Simulation summary

Ga1 Mg3 Pd1 in Pmmn by r²SCAN → unscreened plasma energy of free electrons 6.16 eV, least unscreened plasma energy over polarisations 5.86 eV, lowest plasmon 12.14 eV, plasmonic quality −ε1/ε2 at 633 nm 0.67, sunlight absorbed by an opaque piece 28 %, daylight through a 10 nm film 20 %
Au10 Ca1 Ga2 in Fmmm by r²SCAN → unscreened plasma energy of free electrons 5.10 eV, least unscreened plasma energy over polarisations 4.52 eV, plasmonic quality −ε1/ε2 at 633 nm 1.0, sunlight absorbed by an opaque piece 26 %, daylight through a 10 nm film 30 %, width of hyperbolic range 0.00 eV
CrCoIr6 in P4/mmm by r²SCAN → unscreened plasma energy of free electrons 6.62 eV, least unscreened plasma energy over polarisations 6.44 eV, plasmonic quality −ε1/ε2 at 633 nm 0.26, sunlight absorbed by an opaque piece 27 %, daylight through a 10 nm film 10 %, width of hyperbolic range 0.00 eV
Al1 La2 Pd4 Sn3 in P-4m2 by r²SCAN → unscreened plasma energy of free electrons 4.31 eV, least unscreened plasma energy over polarisations 3.45 eV, lowest plasmon 12.56 eV, plasmonic quality −ε1/ε2 at 633 nm 0.23, sunlight absorbed by an opaque piece 41 %, daylight through a 10 nm film 38 %
Ga2 Ir1 Ru1 in Fm-3m by r²SCAN → unscreened plasma energy of free electrons 6.66 eV, lowest plasmon 19.79 eV, sunlight absorbed by an opaque piece 44 %, daylight through a 10 nm film 35 %, mean interband ε2 from 800 to 2500 nm 7.4
ZrPd6Sb in P4/mmm by r²SCAN → unscreened plasma energy of free electrons 3.39 eV, least unscreened plasma energy over polarisations 2.96 eV, sunlight absorbed by an opaque piece 43 %, daylight through a 10 nm film 14 %, width of hyperbolic range 0.00 eV, mean interband ε2 from 800 to 2500 nm 30
Zr12IrIn3 in P4/mmm by r²SCAN → unscreened plasma energy of free electrons 2.53 eV, least unscreened plasma energy over polarisations 2.18 eV, lowest plasmon 15.71 eV, plasmonic quality −ε1/ε2 at 633 nm 0.25, sunlight absorbed by an opaque piece 37 %, daylight through a 10 nm film 22 %
NbRhPt2 in P4/mmm by r²SCAN → unscreened plasma energy of free electrons 3.13 eV, least unscreened plasma energy over polarisations 2.97 eV, lowest plasmon 12.91 eV, sunlight absorbed by an opaque piece 39 %, daylight through a 10 nm film 10 %, width of hyperbolic range 0.00 eV
Ru1 Sc3 Te2 Zr3 in P-62m by r²SCAN → unscreened plasma energy of free electrons 2.50 eV, least unscreened plasma energy over polarisations 1.51 eV, lowest plasmon 16.40 eV, plasmonic quality −ε1/ε2 at 633 nm 0.02, sunlight absorbed by an opaque piece 45 %, daylight through a 10 nm film 31 %
La2Pt4AgP3 in P-4m2 by r²SCAN → unscreened plasma energy of free electrons 3.50 eV, least unscreened plasma energy over polarisations 2.51 eV, lowest plasmon 13.66 eV, sunlight absorbed by an opaque piece 51 %, daylight through a 10 nm film 29 %, width of hyperbolic range 0.00 eV
Ho3Pt4 in R-3 by r²SCAN → unscreened plasma energy of free electrons 2.99 eV, least unscreened plasma energy over polarisations 2.84 eV, lowest plasmon 12.79 eV, plasmonic quality −ε1/ε2 at 633 nm 0.03, sunlight absorbed by an opaque piece 42 %, daylight through a 10 nm film 23 %
Al1 Co2 Fe2 in R-3m by r²SCAN → unscreened plasma energy of free electrons 6.45 eV, least unscreened plasma energy over polarisations 6.16 eV, lowest plasmon 17.29 eV, plasmonic quality −ε1/ε2 at 633 nm 0.13, sunlight absorbed by an opaque piece 37 %, daylight through a 10 nm film 26 %
Ca1 Cu1 In4 in Cmcm by r²SCAN → unscreened plasma energy of free electrons 5.09 eV, least unscreened plasma energy over polarisations 4.72 eV, lowest plasmon 11.50 eV, plasmonic quality −ε1/ε2 at 633 nm 0.77, sunlight absorbed by an opaque piece 26 %, daylight through a 10 nm film 17 %
Bi2 In2 Sr1 in Cmcm by r²SCAN+rVV10 → unscreened plasma energy of free electrons 4.63 eV, least unscreened plasma energy over polarisations 1.57 eV, lowest plasmon 12.18 eV, sunlight absorbed by an opaque piece 32 %, daylight through a 10 nm film 17 %, width of hyperbolic range 0.00 eV
Y4GeAs3 in Pm-3m by r²SCAN → unscreened plasma energy of free electrons 3.30 eV, lowest plasmon 16.06 eV, sunlight absorbed by an opaque piece 61 %, daylight through a 10 nm film 48 %, mean interband ε2 from 800 to 2500 nm 15
Hf2 Sb3 Sc3 in P63/mcm by r²SCAN → unscreened plasma energy of free electrons 3.26 eV, least unscreened plasma energy over polarisations 2.71 eV, lowest plasmon 16.65 eV, sunlight absorbed by an opaque piece 49 %, daylight through a 10 nm film 35 %, width of hyperbolic range 0.00 eV
Ti1 V5 W6 in Immm by r²SCAN → unscreened plasma energy of free electrons 6.62 eV, least unscreened plasma energy over polarisations 6.18 eV, lowest plasmon 16.22 eV, sunlight absorbed by an opaque piece 35 %, daylight through a 10 nm film 18 %, width of hyperbolic range 0.00 eV
Pr1 Se1 Te2 in Cmcm by r²SCAN+rVV10 → unscreened plasma energy of free electrons 6.42 eV, least unscreened plasma energy over polarisations 0.35 eV, lowest plasmon 2.94 eV, width of clear window above plasmon 0.00 eV, plasmonic quality −ε1/ε2 at 633 nm 1.6, sunlight absorbed by an opaque piece 40 %
La4P3O4 in Amm2 by r²SCAN → unscreened plasma energy of free electrons 1.57 eV, least unscreened plasma energy over polarisations 0.21 eV, lowest plasmon 1.12 eV, interband onset 2.92 eV, width of clear window above plasmon 1.80 eV, sunlight absorbed by an opaque piece 74 %
B1 O5 Sr3 in I4/mcm by r²SCAN → unscreened plasma energy of free electrons 1.38 eV, least unscreened plasma energy over polarisations 0.99 eV, lowest plasmon 1.43 eV, width of clear window above plasmon 5.12 eV, sunlight absorbed by an opaque piece 83 %, daylight through a 10 nm film 96 %
As1 C2 Se1 Ti4 in P-6m2 by r²SCAN → unscreened plasma energy of free electrons 3.31 eV, least unscreened plasma energy over polarisations 2.71 eV, lowest plasmon 9.72 eV, sunlight absorbed by an opaque piece 48 %, daylight through a 10 nm film 33 %, width of hyperbolic range 0.00 eV
La2 S2 Sc1 Te2 in I4/mmm by r²SCAN+rVV10 → unscreened plasma energy of free electrons 2.54 eV, least unscreened plasma energy over polarisations 2.31 eV, lowest plasmon 15.58 eV, sunlight absorbed by an opaque piece 70 %, daylight through a 10 nm film 61 %, width of hyperbolic range 0.00 eV
Ge8 Ru1 Y4 in Pmm2 by r²SCAN → unscreened plasma energy of free electrons 3.63 eV, least unscreened plasma energy over polarisations 1.68 eV, lowest plasmon 16.05 eV, plasmonic quality −ε1/ε2 at 633 nm 0.03, sunlight absorbed by an opaque piece 43 %, daylight through a 10 nm film 32 %
K8 Pb1 Te6 in I-42m by r²SCAN+rVV10 → unscreened plasma energy of free electrons 2.25 eV, least unscreened plasma energy over polarisations 0.70 eV, lowest plasmon 1.76 eV, width of clear window above plasmon 0.37 eV, sunlight absorbed by an opaque piece 73 %, daylight through a 10 nm film 79 %